Simulation summary

Compound  Symmetry  Method  Result
Mg4Zn3In  P4/mmm  DFT-r2SCAN  unit-cell volume 150.2 Å³; number of atoms in the cell 8; volume per atom 18.77 Å³
CsNaO2  P63/mmc  DFT-r2SCAN  unit cell volume (8 atoms) 150.0 Å³
W6TeS3  Amm2  GFN1-xTB (tight binding)  unit-cell volume 332.5 Å³; number of atoms in the cell 20
SnHgSeTe  Pmc21  r2SCAN+rVV10  unit-cell volume (Z = 2) 223.0 Å³